DFT (r2SCAN) predicts that EuNiGe2 (Cmcm) has a C11 of 138 GPa, a C12 of 54.9 GPa, a C13 of 39.0 GPa, a C22 of 153 GPa, a C23 of 75.9 GPa and a C33 of 166 GPa.
DFT (r2SCAN) predicts that Sm4O4Se3 (Amm2) has a C44 of 50.1 GPa, a C55 of 8.1 GPa and a C66 of 55.6 GPa.
DFT (r2SCAN) gives HfTiB3 (Cmcm) a C11 of 402 GPa, a C12 of 148 GPa, a C13 of 72.0 GPa, a C22 of 412 GPa, a C23 of 88.4 GPa and a C33 of 568 GPa.
DFT (r2SCAN) gives In3PO4 (P63) a C11 of 32.2 GPa, a C12 of 6.0 GPa, a C13 of 11.7 GPa, a C33 of 52.1 GPa and a C44 of 20.8 GPa.
r2SCAN+rVV10 gives rhombohedral C15H24CrN3 (#146) a C15 of -1.1 GPa.
DFT (r2SCAN) predicts that tetragonal YCoGa5 (#123) has a C11 of 193 GPa, a C12 of 39.6 GPa, a C13 of 54.2 GPa, a C33 of 188 GPa, a C44 of 56.8 GPa and a C66 of 54.1 GPa.
DFT (r2SCAN) predicts that monoclinic Sr2Mg3In2 (#12) has a C46 of -4.6 GPa.
r2SCAN+rVV10 predicts that triclinic C14H18N12NiO8 (#2) has a C45 of -5.5 GPa, a C46 of 1.2 GPa and a C56 of 2.5 GPa.
DFT (r2SCAN) predicts that tetragonal Ag6GeO4(SeO4) (#141) has a C11 of 96.4 GPa, a C12 of 64.3 GPa, a C13 of 65.6 GPa, a C33 of 107 GPa, a C44 of 27.2 GPa and a C66 of 24.9 GPa.
DFT (r2SCAN) gives Y3Mg3RhCuZn (P-6) a C11 of 90.4 GPa, a C12 of 40.1 GPa, a C13 of 59.1 GPa, a C33 of 84.2 GPa and a C44 of 39.3 GPa.
DFT (r2SCAN) predicts that Y4Ir2In5 (P2/m) has a C44 of 42.7 GPa, a C55 of 32.2 GPa, a C66 of 39.4 GPa, a C15 of -8.4 GPa, a C25 of -0.7 GPa and a C35 of 3.5 GPa.
DFT (r2SCAN) predicts that V2Ni5Pt5 (C2/m) has a C46 of 1.3 GPa.
DFT (r2SCAN) gives Sc6AsS5 (C2/m) a C46 of 29.5 GPa.
DFT (r2SCAN) predicts that orthorhombic Mg2RhO2(BO3) (#55) has a C11 of 316 GPa, a C12 of 108 GPa, a C13 of 111 GPa, a C22 of 409 GPa, a C23 of 73.5 GPa and a C33 of 284 GPa.
DFT (r2SCAN) predicts that monoclinic Sc5O6 (#12) has a C11 of 301 GPa, a C12 of 93.7 GPa, a C13 of 103 GPa, a C22 of 307 GPa, a C23 of 107 GPa and a C33 of 282 GPa.
DFT (r2SCAN) predicts that orthorhombic Sr4GaRuO8 (#65) has a C44 of 67.6 GPa, a C55 of 78.9 GPa and a C66 of 68.2 GPa.
DFT (r2SCAN) gives Ag4ZrS4 (I-42m) a C11 of 88.6 GPa, a C12 of 43.1 GPa, a C13 of 38.6 GPa, a C33 of 44.8 GPa, a C44 of 9.5 GPa and a C66 of 29.1 GPa.
r2SCAN+rVV10 gives tetragonal Ag2AuSiSe4 (#121) a C11 of 70.9 GPa, a C12 of 58.6 GPa, a C13 of 55.4 GPa, a C33 of 74.4 GPa, a C44 of 12.8 GPa and a C66 of 24.9 GPa.
DFT (r2SCAN) gives monoclinic La2Hf2O7 (#4) a C11 of 291 GPa, a C12 of 120 GPa, a C13 of 75.6 GPa, a C22 of 269 GPa, a C23 of 70.3 GPa and a C33 of 179 GPa.
r2SCAN+rVV10 gives orthorhombic Cs5SiP3 (#62) a C44 of 6.7 GPa, a C55 of 7.3 GPa and a C66 of 9.5 GPa.
DFT (r2SCAN) predicts that orthorhombic CuInSeS (#24) has a C11 of 85.8 GPa, a C12 of 57.5 GPa, a C13 of 56.7 GPa, a C22 of 87.2 GPa, a C23 of 57.1 GPa and a C33 of 87.9 GPa.
r2SCAN+rVV10 gives monoclinic AuPS2 (#8) a C44 of 41.8 GPa, a C55 of 21.9 GPa, a C66 of 13.8 GPa, a C15 of -6.2 GPa, a C25 of -18.0 GPa and a C35 of -14.2 GPa.
r2SCAN+U predicts that monoclinic BaMoF5 (#15) has a C44 of 19.3 GPa, a C55 of 40.4 GPa, a C66 of 7.5 GPa, a C15 of 45.7 GPa, a C25 of -16.2 GPa and a C35 of -22.1 GPa.
DFT (r2SCAN) gives CeScSi-type TbTiGe a C11 of 141 GPa, a C12 of 67.5 GPa, a C13 of 57.6 GPa, a C33 of 170 GPa, a C44 of 60.6 GPa and a C66 of 96.7 GPa.
DFT (r2SCAN) predicts that Ir2VTe6 (C2/m) has a C46 of -0.7 GPa.
DFT (r2SCAN) gives CdPtF6 (R-3) a C11 of 47.3 GPa, a C12 of 14.7 GPa, a C13 of 30.6 GPa, a C33 of 63.6 GPa, a C44 of 30.6 GPa and a C14 of -12.8 GPa.
DFT (r2SCAN) gives orthorhombic YMgPt4Si2 (#38) a C11 of 348 GPa, a C12 of 130 GPa, a C13 of 87.1 GPa, a C22 of 192 GPa, a C23 of 136 GPa and a C33 of 212 GPa.
DFT (r2SCAN) gives tetragonal ThRh2Ge2 (#139) a C11 of 236 GPa, a C12 of 109 GPa, a C13 of 129 GPa, a C33 of 230 GPa, a C44 of 88.7 GPa and a C66 of 96.7 GPa.
r2SCAN+rVV10 gives orthorhombic La2Se2S (#36) a C44 of 22.8 GPa, a C55 of 34.0 GPa and a C66 of 28.3 GPa.
DFT (r2SCAN) gives hexagonal Ti4ZnC2S (#187) a C11 of 326 GPa, a C12 of 80.1 GPa, a C13 of 69.2 GPa and a C33 of 269 GPa.
r2SCAN+U gives α-Mn2GeO4 a C44 of 43.2 GPa, a C55 of 49.5 GPa and a C66 of 34.9 GPa.
DFT (r2SCAN) gives monoclinic CaLa2RuO6 (#14) a C44 of 56.7 GPa, a C55 of 48.0 GPa, a C66 of 59.7 GPa, a C15 of 3.3 GPa, a C25 of -7.6 GPa and a C35 of -3.1 GPa.